Calculated properties

Al3CuNiPt (space group P3m1), +2.4% uniaxial strain along [1-100]; LDA (remark: doubtful); ΔE vs. the undeformed cell: 2.201 meV/atom
C13H11Br2NO3S2 (space group P-1); HSE06; calculated electronic band gap: 2.50 eV
Si (111) grown on BAs (110); r²SCAN+rVV10; minimum atom–atom distance between film and substrate: 2.05 Å
strontium dialuminate (SrAl4O7) (space group C2/c), phosphorus incorporated on the aluminum sublattice (PAl) (site 2 of 2), 1 in 16; r2SCAN; calculated largest eigenvalue gap in the neighborhood of the Fermi level: 3.198 eV; calculated occupied-unoccupied gap: 3.198 eV; vs experiment: SrAl4O7 (C2/c): optical gap 5.11 eV (powder, doped with 15% Dy3+, combustion synthesis, UV absorption)
Ca5Sb4 (space group Cmce); r²SCAN+rVV10; energy above the hull (EAH): 0.0 meV/atom; atomization energy per atom: 3.66 eV per atom; crystal density: 4.19 g cm⁻³; E_form (SOC): -1.191 eV per atom
Bi2Sr5O2 (space group P4/mmm); HSE06; calculated electronic band gap: 1.19 eV
SnPt6Ti (space group R-3m), (0001)-oriented surface; RPBE; hydrogen adsorption energy calculated with the RPBE functional: -0.32 eV; CO adsorption energy (RPBE): -1.23 eV; E_ads(H) − E_ads(CO) (RPBE): 0.91 eV
brownmillerite dicalcium ferrite; r²SCAN+U; maximal altermagnetic spin-splitting energy: 0.03 eV; average AM spin splitting: 0.007 eV; energy gain of the most stable altermagnetic configuration over the lowest non-altermagnetic one: 44.4 meV per magnetic atom